First-principles data

Formula	Space group	Case	Theory	Remark	Result
Pt2SSe3	P21/m	sheet, 2 layers	rVV10	-	cleaving energy 0.54 J/m2
Ca6Mg2Ir	Fm-3m	-	r2SCAN	-	interband contribution to ε_2 at 0.5 eV 84; interband contribution to ε_2 at 0.75 eV 56; interband contribution to ε_2 at 1 eV 23; interband contribution to ε_2 at 1.25 eV 15; interband contribution to ε_2 at 1.5 eV 9.1; interband contribution to ε_2 at 2 eV 5.2
CoOs	Pmma	-	r2SCAN	-	total magnetic moment per atom 0.00 μB per atom
ScAu₃Zn₂	P3̄m1	-	r2SCAN	-	Fermi-level density of states 0.35 per eV per atom
silicon-carbon glass (35 at.% Si and 65 at.% C, ρ = 2.462 g/cm³)	-	-	r2SCAN+rVV10	a learned potential made the glass	Cahill minimum lattice thermal conductivity at 300 K 1.5 W/(m·K); high-temperature k_min from the Cahill model 2.3 W/(m·K); longitudinal acoustic velocity 9.83 km/s; transverse speed of sound 5.91 km/s
monocalcium aluminate	P2₁/m	(101) slab, AlO-terminated, with AlO₃ beneath	r2SCAN	-	Δz of surface Al (positive away from the slab center) -0.15 Å; Δz of surface O (positive away from the slab center) 0.16 Å
LaAuSi3	P2/m	-	r2SCAN	-	small-sphere absorption in water over the 400–700 nm range 12 μm²/μm³; small-sphere absorption in water over the 700–1350 nm range 4.5 μm²/μm³
SeF	P1	-	r2SCAN+rVV10	-	44 component of the elastic stiffness tensor in Voigt notation 6.7 GPa; 55 component of the elastic stiffness tensor in Voigt notation 7.2 GPa; 66 component of the elastic stiffness tensor in Voigt notation 6.8 GPa; 14 component of the elastic stiffness tensor in Voigt notation -0.9 GPa; 15 component of the elastic stiffness tensor in Voigt notation 0.8 GPa; 16 component of the elastic stiffness tensor in Voigt notation 0.8 GPa